Computed values

At the r²SCAN+U level, triclinic FeGa2SnO6 in P1, triclinic shows a volume of 10.6 Å³/atom.